Calculated properties

Calculations on ordered Y$_{2}$Hf$_{0.5}$Zr$_{0.5}$P$_{3}$ [Cmmm] with rSCAN (remark: doubtful: it includes the strain energy of another functional's geometry) yield a mixing enthalpy with respect to I4/mmm Y$_{2}$ZrP$_{3}$ and I4/mmm Y$_{2}$HfP$_{3}$ of -0.123 meV atom⁻¹.